Calculated properties

r2SCAN meta-GGA run on DyRu₃B₂ (space group P6/mmm) (remark: 4f moments left out) finished: magnetic moment = 0.00 μB per formula unit
r2SCAN+U+rVV10 run on Cs3KMn2Br9 (space group P-3m1) finished: magnetic moment = 9.0 μB per formula unit
rVV10 run on nickel oxide (space group Fm3̄m) (remark: not the ground state) finished: magnetic moment = 1.84 μB per formula unit
DFT (PBE) run on MnFeCo4Si2 (space group P4/mmm) finished: magnetic moment = 10.9 μB per formula unit
r2SCAN+rVV10 run on Ag₂S₃ (space group Fdd2) finished: magnetic moment = 0.00 μB per formula unit
r2SCAN meta-GGA run on Y₂Co₅P₂ (space group P4/mmm) (remark: another spin order may be lower) finished: magnetic moment = 1.25 μB per formula unit
r2SCAN meta-GGA run on NbTcBe₄ (space group F4̄3m) finished: magnetic moment = 0.00 μB per formula unit
DFT (PBEsol) run on Bi₂MnAlO₆ (space group R3) (remark: another spin order may be lower) finished: magnetic moment = 4.0 μB per formula unit
r2SCAN meta-GGA run on CsCl-type LiHg (space group Pm-3m) finished: magnetic moment = 0.00 μB per formula unit
r2SCAN+rVV10 run on CuMgInTe₃ (space group Cm) finished: magnetic moment = 0.00 μB per formula unit
DFT (PBE) run on Gd₂CoGa₄Al₄ (space group P4/mmm) (remark: another spin order may be lower) finished: magnetic moment = 13.75 μB per formula unit
r2SCAN meta-GGA run on Ti₃AuN (space group Pm3̄m) finished: magnetic moment = 1.17 μB per formula unit
r2SCAN meta-GGA run on Ta₃W₂NiSi₃ (space group Amm2) finished: magnetic moment = 0.00 μB per formula unit
r2SCAN+rVV10 run on CsTlGe2Te3 (space group P213) finished: magnetic moment = 0.00 μB per formula unit
DFT-LDA run on Nb3Mn3GaGe2 (space group P-62m) (remark: the magnetic order is undecided) finished: magnetic moment = 0.00 μB per formula unit
r2SCAN meta-GGA run on MnAg₃Se₄ (space group I4̄2m) finished: magnetic moment = 2.07 μB per formula unit
r2SCAN meta-GGA run on RuIrO3 (space group R32) finished: magnetic moment = 0.00 μB per formula unit
DFT (PBEsol) run on FeAu₂In (space group Pmmm) finished: magnetic moment = 0.00 μB per formula unit
r2SCAN meta-GGA run on PtCo4Pd (space group P3m1) (remark: another spin order may be lower) finished: magnetic moment = 8.10 μB per formula unit
r2SCAN+rVV10 run on α-PbO2 (space group Pbcn) finished: magnetic moment = 0.00 μB per formula unit
BLYP run on FePtNi₆ (space group P4/mmm) finished: magnetic moment = 6.87 μB per formula unit
r2SCAN meta-GGA run on Na5CaSiP (space group P-6m2) finished: magnetic moment = 0.00 μB per formula unit
r2SCAN+D4 run on Bi₃Se₄ (space group R3̄m) finished: magnetic moment = 0.00 μB per formula unit
r2SCAN+rVV10 run on Ba2CuO2Cl (space group P63mc) finished: magnetic moment = 0.00 μB per formula unit
r2SCAN+U+rVV10 run on Mn₂CrSbS₆ (space group C2/c) (remark: the magnetic order is undecided) finished: magnetic moment = 3.0 μB per formula unit
r2SCAN meta-GGA run on RbZnAlP₂ (space group P3m1) finished: magnetic moment = 0.00 μB per formula unit
r2SCAN+rVV10 run on NaGe₂Br₅ (space group C2) finished: magnetic moment = 0.00 μB per formula unit
LAK run on FePtPdNi (space group Pmmm) finished: magnetic moment = 5.06 μB per formula unit
r2SCAN meta-GGA run on ZrW₄B₅ (space group Cmcm) finished: magnetic moment = 0.00 μB per formula unit
r2SCAN meta-GGA run on LaTiOsO₆ (space group F4̄3m) finished: magnetic moment = 0.00 μB per formula unit
DFT (PBE) run on PbI2 (space group P-62c) finished: magnetic moment = 0.00 μB per formula unit
r2SCAN+U run on Fe(BF4)F (space group C2/c) finished: magnetic moment = 0.00 μB per formula unit